Calculated properties

TmTl2CsCl6 (R3) by r2SCAN+rVV10 (remark: 4f levels left out) → E$_{hull}$ 55 meV atom⁻¹, ρ 4.57 g cm⁻³, heat of formation with spin-orbit effects included -1.999 eV atom⁻¹
o-silicon phosphide by r2SCAN+rVV10 → E$_{hull}$ 0.0 meV atom⁻¹, atomisation energy per atom 4.35 eV atom⁻¹, ρ 2.36 g cm⁻³; vs experimental value: density = 2.4 g/cm³ (powder)
copper nickel chloride (Cu$_3$NiCl$_8$) (C2/m) by r2SCAN+U+rVV10 → E$_{hull}$ 17 meV atom⁻¹, ρ 3.60 g cm⁻³
zirconium vanadium oxide (ZrVO$_4$) (Cmmm) by r2SCAN+U → E$_{hull}$ 100 meV atom⁻¹, ρ 5.03 g cm⁻³
Fe2OsCl8 (P1) by r2SCAN+U+rVV10 → E$_{hull}$ 26 meV atom⁻¹, ρ 3.84 g cm⁻³, heat of formation with spin-orbit effects included -0.907 eV atom⁻¹
NdErO2(CN2) (P3m1) by r2SCAN meta-GGA (remark: 4f levels left out) → E$_{hull}$ 24 meV atom⁻¹, ρ 6.24 g cm⁻³
VCs$_2$PoSe$_2$ (C2/m) by r2SCAN+rVV10 → E$_{hull}$ 60 meV atom⁻¹, atomisation energy per atom 3.48 eV atom⁻¹, ρ 4.80 g cm⁻³, heat of formation with spin-orbit effects included -1.069 eV atom⁻¹
rubidium promethium actinium oxide (Rb$_4$PmAc$_3$O$_8$) (R$\bar{3}$m) by r2SCAN meta-GGA (remark: 4f levels left out) → E$_{hull}$ 11 meV atom⁻¹, ρ 6.51 g cm⁻³, heat of formation with spin-orbit effects included -2.743 eV atom⁻¹
Ga$_2$MnBr$_6$Cl$_2$ (C2/m) by r2SCAN+U+rVV10 → E$_{hull}$ 0.0 meV atom⁻¹, ρ 3.77 g cm⁻³
Cm(OH)$_2$F (P2$_1$/m) by r2SCAN meta-GGA → E$_{hull}$ 0.0 meV atom⁻¹, atomisation energy per atom 5.02 eV atom⁻¹, ρ 7.84 g cm⁻³, net magnetic moment 0.00 μB per formula unit, heat of formation with spin-orbit effects included -2.498 eV atom⁻¹
Gd6RuCl10 (P-1) by r2SCAN+rVV10 → E$_{hull}$ 0.0 meV atom⁻¹, atomisation energy per atom 4.87 eV atom⁻¹, ρ 4.91 g cm⁻³
rubidium thallium thorium sulfide (Rb$_3$TlTh$_2$S$_6$) (C2/m) by r2SCAN+rVV10 → E$_{hull}$ 31 meV atom⁻¹, atomisation energy per atom 4.78 eV atom⁻¹, ρ 5.07 g cm⁻³, heat of formation with spin-orbit effects included -1.770 eV atom⁻¹